P42/mmc PtS(110) on I-42d CuBSe2(101); r2SCAN+rVV10; work of separation 1.48 J/m2; shortest interatomic distance across the interface 2.20 angstrom; interface dipole potential 0.762 eV
TiRh4Ir [#65]; r2SCAN meta-GGA; density of states at the Fermi energy including spin-orbit interaction 0.94 per eV per atom; E_coh (SOC) 5.81 eV/atom
CaCu2 [#74]; r2SCAN meta-GGA; V/N 18.2 Å3/atom
ZnO [#186]; r2SCAN meta-GGA; conduction-band density-of-states effective mass 0.19 m₀; effective conduction band density of states (300 K) 2.1e+18 cm^-3; energy separation between the two lowest conduction bands 1.12 eV; effective mass of holes 2.1 m₀; hole DOS effective mass 3.3 m₀; effective density of states in the valence band at 300 K 1.5e+20 cm^-3; vs experiment: ZnO (wurtzite, P63mc): hole mass = 0.59 m_e (single value)
C6H5Ag2BrO5S [#14]; r2SCAN + spin-orbit coupling; hole-band spin splitting 0.00 meV; valence-band linear Rashba/Dresselhaus spin-splitting coefficient 0.00 eV Å; spin splitting of the conduction band 0.00 meV; spin-splitting coefficient αCB 0.00 eV Å
In2Ga4Sn3 [#12]; r2SCAN meta-GGA; unscreened Drude ħω_p 7.71 eV; smallest principal Drude plasma energy ħω_p 6.75 eV; lowest-energy plasmon 12.92 eV; Q_LSP (−ε′/ε″) at 633 nm 1.6; solar absorptance at zero transmittance 13 %; daylight transmittance of a 10 nm film 12 %
AlB4Sb3As2 [#160], under uniaxial strain of +0.75% in the [11-20] direction; DFT (PBEsol) (remark: doubtful: the cells may differ in a second way, such as a distortion that only some of them made, so their differences needn't come from the stated change); D(E) averaged from about 0.2 eV below to about 0.2 eV above EF 0.249 states/eV per atom; elastic strain energy -0.087 meV/atom; stress along the uniaxial loading direction (positive for tension) 0.907 GPa
LaTe3 [#63]; r2SCAN+rVV10; shear elastic modulus 23.7 GPa; E 59.9 GPa; Poisson's ratio σ 0.26; crystallographic density Dx 6.70 g/cm³; inverse volume compressibility 37.8 GPa; AU 1.8; vs experiment: density = 6.88 g/cm³ (orthorhombic (pseudotetragonal))
CoN2F2 [#164]; r2SCAN+rVV10; B/G 3.46; longitudinal wave speed cL 3.64 km/s; vt 1.66 km/s; vm 1.87 km/s; θD 234 K; minimal lattice thermal conductivity (k_min) 0.68 W/(m·K)
Mo2Ni [#140], biaxial ε∥ = +1.6%, (001) plane; DFT (PBEsol); V/N 13.9 Å3/atom
Sc2Rh5GeB2 [#127]; r2SCAN + spin-orbit coupling (remark: The undoped crystal's own electrons and holes change the coefficient by 10 μV/K or more up to 10²¹ per cm³ at 300 K, up to 10²¹ at 600 K and up to 10²¹ at 900 K, and the second set's often at heavier doping and lower temperature too. Those values, of which some even have their sign reversed, hang on the overlap, and on giving electrons and holes the same relaxation time. r2SCAN can close a real gap. HSE06 gives these bands no gap); intrinsic σ/τ at 300 K 170 ×10¹⁸ per Ω m s; intrinsic σ/τ at 600 K 170 ×10¹⁸ per Ω m s; intrinsic σ/τ at 900 K 170 ×10¹⁸ per Ω m s
AlPS3Se [#1], As_S center (site 2 of 3), 1 in every 18 substituted; r2SCAN+D3(BJ)-ATM; calculated widest DOS gap near the Fermi level EF 1.200 eV; calculated HOMO-LUMO gap 1.200 eV